{"compound": "MgCd7Te8 (magnesium cadmium telluride)", "space_group": "F-43m, #216", "system": "(100) slab, terminated by half a plane of Cd, with 4 Te beneath, from the bulk band edges", "method": "r²SCAN+rVV10", "VBM depth below vacuum [eV]": 5.4}